| Formula | Space group | Functional | Result |
|---|---|---|---|
| BaIr2H7 | Cmmm | DFT (PBEsol) | volume 9 Å³ per atom |
| Hg2WO4 | I222 | the Bethe-Salpeter equation (on r2SCAN's bands) | binding energy of the lowest singlet exciton by the Bethe-Salpeter equation 0.341 eV; height of the lowest singlet exciton above the lowest triplet 411.0 meV |